formula  symmetry  functional  result
yttrium silver antimonide (YAgSb₂)  P4/nmm, no. 129  DFT (r2SCAN)  electron phonon coupling lambda 0.34; three lowest branches share of lambda 13 %; superconducting temperature 0.00 K; superconducting temperature anisotropic 0.17 K; Sommerfeld coefficient with phonon enhancement 3.9 mJ/(K² mol of formula units); states of both spins at Fermi level 0.31 per eV per atom
intermetallic La₂Rh₂In  P4/mbm, no. 127  DFT (r2SCAN)  electron phonon coupling lambda 0.96; three lowest branches share of lambda 23 %; superconducting temperature 4.9 K; superconducting temperature anisotropic 4.9 K; superconducting temperature by McMillan's formula 5.0 K; superconducting temperature by Allen and Dynes formula 5.2 K
intermetallic LaCuGa₃  I4mm, no. 107  DFT (r2SCAN)  electron phonon coupling lambda 0.40; three lowest branches share of lambda 34 %; superconducting temperature 0.26 K; superconducting temperature anisotropic 0.28 K; superconducting temperature by McMillan's formula 0.30 K; superconducting temperature by Allen and Dynes formula 0.30 K
intermetallic Co₅Ni  P6̄2m, no. 189  DFT (PBEsol)  electron phonon coupling lambda (carriers by spin, minority) 0.53; transport electron phonon coupling (carriers by spin, minority) 0.55